Computed values

2H-WS2 (space group P63/mmc), vacancy of S next to a vacancy of S | HSE (remark: shallow levels aren't counted) | most positive stable charge state: 0 e
O (space group I4/mmm), at 4 GPa | optB88-vdW | V/N: 9.7 Å3/atom